{"compound": "Co3Pt", "space_group": "Pm-3m", "method": "r2SCAN", "conventional cell volume [Å³]": 48.84, "number of atoms in the cell": 4}
{"compound": "Ag5BrCl5", "space_group": "C2/m", "method": "r2SCAN", "conventional cell volume [Å³]": 500.5, "number of atoms in the cell": 22}
{"compound": "Cu2Mn3O8", "space_group": "C2/m", "method": "PBE+U", "conventional cell volume [Å³]": 275.1, "number of atoms in the cell": 26}
{"compound": "MgCdCu2O4", "space_group": "P4mm", "method": "r2SCAN", "conventional cell volume [Å³]": 106.6, "number of atoms in the cell": 8}
{"compound": "Li3Mg(CO3)(PO4)", "space_group": "P-1", "method": "HSE06", "conventional cell volume (26 atoms) [Å³]": 263.6}
{"compound": "Sr3CaZn2N3Cl3", "space_group": "Cm", "method": "r2SCAN", "conventional cell volume (Z = 2) [Å³]": 468.7}
{"compound": "MgAg2SnSSe3", "space_group": "Cm", "method": "r²SCAN+SOC", "conventional cell volume [Å³]": 423.2, "number of formula units Z": 2}
{"compound": "K6O3Cl", "space_group": "P21/m", "method": "r²SCAN+rVV10", "conventional cell volume [Å³]": 460.6, "number of formula units Z": 2, "volume per atom [Å³]": 23.03}
{"compound": "CuInAl3GaO8", "space_group": "R3m", "method": "r2SCAN", "conventional cell volume (hexagonal axes, 42 atoms) [Å³]": 425.5, "volume per atom [Å³]": 10.13}
{"compound": "TiIrPdGa", "space_group": "I-4m2", "method": "r2SCAN", "conventional cell volume [Å³]": 115.9, "number of formula units Z": 2, "volume per atom [Å³]": 14.49}
{"compound": "KRhH2Cl8", "space_group": "P-1", "method": "r²SCAN+rVV10", "conventional cell volume [Å³]": 259.8, "number of formula units Z": 1}
{"compound": "CuO", "space_group": "P4_2/mmc", "method": "PET-OMat-S (machine-learned potential)", "conventional cell volume (4 atoms) [Å³]": 44.32}